Q: What does r2SCAN+rVV10 give for Cl2 Nb1 Se2 in P-1, triclinic?
A: The interlayer d-spacing of the bulk is 6.55 Å and the d_min (interlayer, atom to atom) is 3.48 Å.

Q: What does HSE06 + SOC give for TaRhSi in Pnma?
A: The undoped thermopower at room temperature with ∇T along a is 16 μV/K, the undoped thermopower at 600 K with ∇T along a is 16 μV/K, the undoped thermopower at 900 K with ∇T along a is 11 μV/K, the Seebeck coefficient Sb of the undoped material at room temperature is 5 μV/K, the Seebeck coefficient Sb of the undoped material at 600 K is 1 μV/K and the Seebeck coefficient Sb of the undoped material at 900 K is -3 μV/K.